DFT results

Q: What does r²SCAN+U+rVV10 give for monoclinic Hg₃VSe₂F₆ (C2/m, #12)?
A: The electron density of states mass is 4.8 m_e, the effective density of conduction states at 300 K is 2.7e+20 per cm³, the distance to the next conduction band of its spin is 0.01 eV, the distance to the conduction bottom of the other spin is 0.67 eV, the hole mass is 22 m_e and the hole density of states mass is 14 m_e.

Task: estimate the r²SCAN+rVV10 result for orthorhombic RbPuTeBr₂ (Cmcm, #63).
Answer: electron density of states mass 1.3 m_e, effective density of conduction states at 300 K 3.7e+19 per cm³, distance to the next conduction band of its spin 0.13 eV, distance to the conduction bottom of the other spin 0.87 eV, hole mass 0.89 m_e and hole density of states mass 1.3 m_e

Task: estimate the r²SCAN+rVV10 result for monoclinic C₉H₁₃ClN₂O₆ (P2₁, #4).
Answer: electron density of states mass 12 m_e, effective density of conduction states at 300 K 1e+21 per cm³, distance to the next conduction band 0.00 eV, hole mass 6.6 m_e, hole density of states mass 13 m_e and effective density of valence states at 300 K 1.1e+21 per cm³

Task: estimate the r²SCAN+rVV10 result for monoclinic Rb₃AcNp₂Te₆ (C2/m, #12).
Answer: electron density of states mass 0.84 m_e, effective density of conduction states at 300 K 1.9e+19 per cm³, distance to the next conduction band of its spin 0.08 eV, distance to the conduction bottom of the other spin 0.30 eV, hole mass 0.92 m_e and hole density of states mass 0.68 m_e

Q: What does r²SCAN+U give for monoclinic Na₂TlFeO₄ (P2/m, #10)?
A: The electron density of states mass is 0.38 m_e, the effective density of conduction states at 300 K is 5.9e+18 per cm³, the distance to the next conduction band of its spin is 0.49 eV, the hole mass is 2.1 m_e, the hole density of states mass is 6.0 m_e and the effective density of valence states at 300 K is 3.7e+20 per cm³.

Q: What does r2SCAN meta-GGA give for monoclinic TlSc₅S₈ (C2/m, #12)?
A: The electron density of states mass is 1.3 m_e, the effective density of conduction states at 300 K is 3.7e+19 per cm³, the distance to the next conduction band is 0.19 eV, the hole mass is 0.73 m_e, the hole density of states mass is 1.1 m_e and the effective density of valence states at 300 K is 2.7e+19 per cm³.

Task: estimate the r²SCAN+rVV10 result for orthorhombic Na₂MgBr₄ (Cmmm, #65).
Answer: electron density of states mass 0.34 m_e, effective density of conduction states at 300 K 4.9e+18 per cm³, distance to the next conduction band 1.50 eV, hole mass 2.0 m_e, hole density of states mass 3.4 m_e and effective density of valence states at 300 K 1.6e+20 per cm³

Task: estimate the r2SCAN meta-GGA result for Ba2BN2H (Pnma).
Answer: electron density of states mass 1.1 m_e, effective density of conduction states at 300 K 2.8e+19 per cm³, distance to the next conduction band 0.23 eV, hole mass 2.0 m_e, hole density of states mass 2.4 m_e and effective density of valence states at 300 K 9.2e+19 per cm³

Q: What does r2SCAN meta-GGA give for monoclinic Na₃ZrF₇ (Cm, #8)?
A: The electron density of states mass is 20 m_e, the effective density of conduction states at 300 K is 2.3e+21 per cm³, the distance to the next conduction band is 0.00 eV, the hole mass is 7.1 m_e, the hole density of states mass is 6.2 m_e and the effective density of valence states at 300 K is 3.8e+20 per cm³.

Task: estimate the r²SCAN+U result for monoclinic Mn₃Cr₂O₈ (C2/m, #12).
Answer: electron density of states mass 6.7 m_e, effective density of conduction states at 300 K 4.3e+20 per cm³, distance to the next conduction band of its spin 0.01 eV, hole mass 3.3 m_e, hole density of states mass 4.5 m_e and effective density of valence states at 300 K 2.4e+20 per cm³

Q: What does r2SCAN meta-GGA give for BaLa4Cu5O12 (P4/m)?
A: The electron density of states mass is 1.2 m_e, the effective density of conduction states at 300 K is 3.1e+19 per cm³, the distance to the next conduction band of its spin is 0.37 eV, the hole mass is 1.1 m_e, the hole density of states mass is 4.6 m_e and the effective density of valence states at 300 K is 2.5e+20 per cm³.

Task: estimate the r2SCAN meta-GGA result for monoclinic CuTa₂O₆ (C2/m, #12).
Answer: electron density of states mass 5.7 m_e, effective density of conduction states at 300 K 3.4e+20 per cm³, distance to the next conduction band of its spin 2.70 eV, hole mass 13 m_e, hole density of states mass 14 m_e and effective density of valence states at 300 K 1.3e+21 per cm³

Q: What does r²SCAN+rVV10 give for C7H9NO6S (P-1)?
A: The electron density of states mass is 4.1 m_e, the effective density of conduction states at 300 K is 2.1e+20 per cm³, the distance to the next conduction band is 0.43 eV, the hole mass is 2.2 m_e, the hole density of states mass is 3.4 m_e and the effective density of valence states at 300 K is 1.6e+20 per cm³.

Task: estimate the r²SCAN+rVV10 result for monoclinic P₂NHF₄ (P2₁/c, #14).
Answer: electron density of states mass 3.3 m_e, effective density of conduction states at 300 K 1.5e+20 per cm³, distance to the next conduction band 0.00 eV, hole mass 4.9 m_e, hole density of states mass 5.4 m_e and effective density of valence states at 300 K 3.1e+20 per cm³

Task: estimate the r²SCAN+rVV10 result for triclinic C₁₈H₁₇ClO₂S (P-1, #2).
Answer: electron density of states mass 15 m_e, effective density of conduction states at 300 K 1.5e+21 per cm³, distance to the next conduction band 0.00 eV, hole mass 13 m_e, hole density of states mass 10 m_e and effective density of valence states at 300 K 8.4e+20 per cm³

Task: estimate the r2SCAN meta-GGA result for Sr2TmSbO6 (P21/c).
Answer: electron density of states mass 0.42 m_e, effective density of conduction states at 300 K 6.8e+18 per cm³ and distance to the next conduction band 0.31 eV